Calculated properties

According to HSE06+SOC, positive charge carriers (holes) in Sr<sub>2</sub>CaP<sub>2</sub> in Cmc2<sub>1</sub> has a Seebeck coefficient (1e+18 cm⁻³ doping, 900 K) of 690 μV/K, a Seebeck coefficient (1e+19 cm⁻³ doping, 900 K) of 492 μV/K, a Seebeck coefficient (1e+20 cm⁻³ doping, 900 K) of 297 μV/K and a Seebeck coefficient (1e+21 cm⁻³ doping, 900 K) of 122 μV/K. At the r²SCAN+SOC level, positive charge carriers (holes) in CsHoS<sub>2</sub> in R-3m shows a Seebeck coefficient (1e+18 cm⁻³ doping, 900 K) of 746 μV/K, a Seebeck coefficient (1e+19 cm⁻³ doping, 900 K) of 548 μV/K, a Seebeck coefficient (1e+20 cm⁻³ doping, 900 K) of 354 μV/K and a Seebeck coefficient (1e+21 cm⁻³ doping, 900 K) of 187 μV/K. According to r²SCAN+SOC, positive charge carriers (holes) in Si<sub>2</sub>TeSe<sub>3</sub> in Cm has a Seebeck coefficient (1e+18 cm⁻³ doping, 900 K) of 738 μV/K, a Seebeck coefficient (1e+19 cm⁻³ doping, 900 K) of 540 μV/K, a Seebeck coefficient (1e+20 cm⁻³ doping, 900 K) of 342 μV/K and a Seebeck coefficient (1e+21 cm⁻³ doping, 900 K) of 147 μV/K. At the r²SCAN+SOC level, electrons in the conduction band of Sr<sub>8</sub>PtSi<sub>2</sub>O<sub>14</sub> in C2 shows a Seebeck coefficient (1e+18 cm⁻³ doping, 900 K) of -740 μV/K, a Seebeck coefficient (1e+19 cm⁻³ doping, 900 K) of -541 μV/K, a Seebeck coefficient (1e+20 cm⁻³ doping, 900 K) of -341 μV/K and a Seebeck coefficient (1e+21 cm⁻³ doping, 900 K) of -129 μV/K. According to r²SCAN+SOC, electrons in SrZnSbF in P4/nmm (remark: The undoped crystal's own electrons and holes change the coefficient by 10 μV/K or more up to 10¹⁹ per cm³ at 300 K, up to 10¹⁹ at 600 K and up to 10²⁰ at 900 K, and the second set's often at heavier doping and lower temperature too. Those values hang on the gap, and on giving electrons and holes the same relaxation time. r2SCAN usually makes a gap too narrow. HSE06 gives these bands a gap of 0.35 eV) has a Seebeck coefficient (1e+18 cm⁻³ doping, 900 K) of -18 μV/K, a Seebeck coefficient (1e+19 cm⁻³ doping, 900 K) of -27 μV/K and a Seebeck coefficient (1e+20 cm⁻³ doping, 900 K) of -72 μV/K. According to HSE06+SOC, electrons in In4SiS4 in Cc has a Seebeck coefficient (1e+18 cm⁻³ doping, 900 K) of -656 μV/K, a Seebeck coefficient (1e+19 cm⁻³ doping, 900 K) of -498 μV/K, a Seebeck coefficient (1e+20 cm⁻³ doping, 900 K) of -301 μV/K and a Seebeck coefficient (1e+21 cm⁻³ doping, 900 K) of -106 μV/K. According to HSE06+SOC, holes in TlF in Pbcm has a Seebeck coefficient (1e+18 cm⁻³ doping, 900 K) of 857 μV/K, a Seebeck coefficient (1e+19 cm⁻³ doping, 900 K) of 659 μV/K, a Seebeck coefficient (1e+20 cm⁻³ doping, 900 K) of 461 μV/K and a Seebeck coefficient (1e+21 cm⁻³ doping, 900 K) of 265 μV/K. According to HSE06+SOC, electrons in the conduction band of InAlO<sub>3</sub> in R-3 has a Seebeck coefficient (1e+18 cm⁻³ doping, 900 K) of -487 μV/K, a Seebeck coefficient (1e+19 cm⁻³ doping, 900 K) of -291 μV/K and a Seebeck coefficient (1e+20 cm⁻³ doping, 900 K) of -120 μV/K. According to r²SCAN+SOC, electrons in the conduction band of Rb<sub>2</sub>Hg<sub>2</sub>PdCl<sub>8</sub> in C2/m has a Seebeck coefficient (1e+18 cm⁻³ doping, 900 K) of -743 μV/K, a Seebeck coefficient (1e+19 cm⁻³ doping, 900 K) of -544 μV/K, a Seebeck coefficient (1e+20 cm⁻³ doping, 900 K) of -345 μV/K and a Seebeck coefficient (1e+21 cm⁻³ doping, 900 K) of -134 μV/K. According to r²SCAN+SOC, positive charge carriers (holes) in Ca<sub>2</sub>VN<sub>3</sub> in C2/c has a Seebeck coefficient (1e+18 cm⁻³ doping, 900 K) of 769 μV/K, a Seebeck coefficient (1e+19 cm⁻³ doping, 900 K) of 571 μV/K, a Seebeck coefficient (1e+20 cm⁻³ doping, 900 K) of 373 μV/K and a Seebeck coefficient (1e+21 cm⁻³ doping, 900 K) of 179 μV/K. According to HSE06+SOC, electrons in LaAl(BO3)2 in R-3 has a Seebeck coefficient (1e+18 cm⁻³ doping, 900 K) of -826 μV/K, a Seebeck coefficient (1e+19 cm⁻³ doping, 900 K) of -628 μV/K, a Seebeck coefficient (1e+20 cm⁻³ doping, 900 K) of -429 μV/K and a Seebeck coefficient (1e+21 cm⁻³ doping, 900 K) of -230 μV/K. At the r²SCAN+SOC level, positive charge carriers (holes) in LiBa<sub>4</sub>CuO<sub>4</sub>(CO<sub>3</sub>)<sub>2</sub> in I-42m (remark: The undoped crystal's own electrons and holes change the coefficient by 10 μV/K or more up to 10¹⁸ per cm³ at 900 K, and the second set's often at heavier doping and lower temperature too. Those values hang on the gap, and on giving electrons and holes the same relaxation time. r2SCAN usually makes a gap too narrow. HSE06 gives these bands a gap of 2.69 eV) shows a Seebeck coefficient (1e+18 cm⁻³ doping, 900 K) of 717 μV/K, a Seebeck coefficient (1e+19 cm⁻³ doping, 900 K) of 529 μV/K, a Seebeck coefficient (1e+20 cm⁻³ doping, 900 K) of 331 μV/K and a Seebeck coefficient (1e+21 cm⁻³ doping, 900 K) of 141 μV/K. At the HSE06+SOC level, electrons in Cu4TiS4 in I-42m shows a Seebeck coefficient (1e+18 cm⁻³ doping, 900 K) of -762 μV/K, a Seebeck coefficient (1e+19 cm⁻³ doping, 900 K) of -563 μV/K, a Seebeck coefficient (1e+20 cm⁻³ doping, 900 K) of -367 μV/K and a Seebeck coefficient (1e+21 cm⁻³ doping, 900 K) of -184 μV/K. According to r²SCAN+SOC, positive charge carriers (holes) in La<sub>2</sub>NCl<sub>3</sub> in Ibam has a Seebeck coefficient (1e+18 cm⁻³ doping, 900 K) of 810 μV/K, a Seebeck coefficient (1e+19 cm⁻³ doping, 900 K) of 611 μV/K, a Seebeck coefficient (1e+20 cm⁻³ doping, 900 K) of 414 μV/K and a Seebeck coefficient (1e+21 cm⁻³ doping, 900 K) of 223 μV/K. At the HSE06+SOC level, positive charge carriers (holes) in BaTe<sub>2</sub> in I4/mcm shows a Seebeck coefficient (1e+18 cm⁻³ doping, 900 K) of 530 μV/K, a Seebeck coefficient (1e+19 cm⁻³ doping, 900 K) of 367 μV/K, a Seebeck coefficient (1e+20 cm⁻³ doping, 900 K) of 185 μV/K and a Seebeck coefficient (1e+21 cm⁻³ doping, 900 K) of 65 μV/K. At the HSE06+SOC level, electrons in the conduction band of BaCa<sub>2</sub>As<sub>2</sub> in P-3m1 shows a Seebeck coefficient (1e+18 cm⁻³ doping, 900 K) of -668 μV/K, a Seebeck coefficient (1e+19 cm⁻³ doping, 900 K) of -470 μV/K, a Seebeck coefficient (1e+20 cm⁻³ doping, 900 K) of -275 μV/K and a Seebeck coefficient (1e+21 cm⁻³ doping, 900 K) of -106 μV/K.